First-principles data

Task: estimate the PET-OMat-S (machine-learned potential) result for PtCo2NiGe4 (Pm).
Answer: cell volume V 114.2 Å³ and number of formula units Z 1

Task: estimate the HSE06 result for HfZnNiAl (P63mc).
Answer: cell volume V 122.2 Å³ and number of atoms in the cell 8

Q: What does r2SCAN+rVV10 give for AgInSiSe4 (I-4)?
A: The cell volume V is 354.9 Å³, the number of atoms in the cell is 14 and the volume per atom is 25.35 Å³.

Task: estimate the SevenNet-l3i5+D3(BJ) (machine-learned potential) result for InCs3F6 (I4/mmm).
Answer: cell volume V 483.3 Å³, number of formula units Z 2 and volume per atom 24.17 Å³

Q: What does PET-OMAD-S (machine-learned potential) give for Sc2In3N5 (C2/m)?
A: The cell volume V is 240.5 Å³ and the number of formula units Z is 2.

Q: What does PBEsol give for V2ZrN3 (P4/mmm)?
A: The cell volume V (12 atoms) is 117.4 Å³.

Task: estimate the CHGNet 0.3.0 (machine-learned potential) result for ZnCu3S4 (P-43m).
Answer: cell volume V (8 atoms) 146.4 Å³

Task: estimate the MACE-MPA-0 (machine-learned potential) result for TiZrPb2O6 (P4mm) (remark: doubtful: it relaxed to a cell whose proportions differ from the given one's by over 8%).
Answer: cell volume V (10 atoms) 146.8 Å³

Q: What does PET-OMat-S (machine-learned potential) give for Al3ZnY3Si2 (P-62m)?
A: The cell volume V is 177.0 Å³ and the number of formula units Z is 1.

Q: What does r²SCAN give for Pt6AuAs (Fm-3m)?
A: The cell volume V is 502.6 Å³ and the number of formula units Z is 4.

Q: What does EAM (force field) give for CuAu3 (P4/mmm)?
A: The cell volume V (Z = 1) is 62.86 Å³.

Q: What does r2SCAN+SOC give for Ga13Ge2 (R-3m)?
A: The cell volume V (hexagonal axes, 45 atoms) is 1047 Å³.

Task: estimate the PBEsol result for FeCo2Mn (C2/m).
Answer: cell volume V 87.38 Å³, number of formula units Z 2 and volume per atom 10.92 Å³

Q: What does HISS give for BiNa3Se4 (Cmmm)?
A: The cell volume V is 407.4 Å³, the number of formula units Z is 2 and the volume per atom is 25.46 Å³.

Q: What does PBEsol give for B3PAsSb (Cm)?
A: The cell volume V (12 atoms) is 169.9 Å³.

Task: estimate the r²SCAN result for Al3TlP4 (P3m1).
Answer: cell volume V (Z = 1) 176.7 Å³

Q: What does r²SCAN give for RuO3 (R-3c)?
A: The cell volume V (hexagonal axes) is 262.8 Å³, the number of formula units Z is 6 and the volume per atom is 10.95 Å³.

Task: estimate the PBE+D3(BJ) result for 1T-TiTe2 (P-3m1).
Answer: cell volume V (Z = 1) 75.37 Å³

Task: estimate the r²SCAN result for Hf3Sc4O12 (P-1).
Answer: cell volume V (Z = 1) 220.2 Å³

Q: What does PBEsol give for Fe4CrV5 (P4/mmm)?
A: The cell volume V (Z = 1) is 114.8 Å³.

Q: What does PBE0 give for Al6O19P4 (C2)?
A: The cell volume V (58 atoms) is 760.4 Å³.

Q: What does PBEsol give for Al3Ga4P2As5 (Imm2)?
A: The cell volume V (Z = 2) is 616.7 Å³.

Q: What does SevenNet-0 (machine-learned potential) give for SnPd6Mg5 (P2/m) (remark: doubtful)?
A: The cell volume V is 198.3 Å³ and the number of atoms in the cell is 12.

Task: estimate the MACE-MPA-0 (machine-learned potential) result for AgNb (P4/mmm).
Answer: cell volume V (2 atoms) 35.47 Å³

Task: estimate the r2SCAN+rVV10 result for MnGeTe2 (Pm).
Answer: cell volume V 101.3 Å³ and number of atoms in the cell 4

Task: estimate the MACE-MPA-0 (machine-learned potential) result for NiMnN2 (I-42d).
Answer: cell volume V 158.8 Å³ and number of atoms in the cell 16

Task: estimate the r²SCAN result for BiInNb6 (Pm-3).
Answer: cell volume V 151.9 Å³ and number of formula units Z 1

Q: What does PET-OMat-S (machine-learned potential) give for AlAgRuTi (I-4m2)?
A: The cell volume V is 122.9 Å³, the number of formula units Z is 2 and the volume per atom is 15.37 Å³.

Q: What does SevenNet-0+D3(BJ) (machine-learned potential) give for CuAgS2C2O6F6 (R3)?
A: The cell volume V (hexagonal axes) is 723.7 Å³ and the number of formula units Z is 3.

Task: estimate the r²SCAN result for NbTaSi3C5 (P3m1).
Answer: cell volume V (10 atoms) 118.6 Å³

Task: estimate the MACE-MPA-0+D3(BJ) (machine-learned potential) result for wolframite-type TaScO4.
Answer: cell volume V 141.1 Å³, number of atoms in the cell 12 and volume per atom 11.76 Å³

Q: What does PBEsol give for Pb2Hg2SSeTe2 (Cmm2)?
A: The cell volume V (16 atoms) is 567.0 Å³.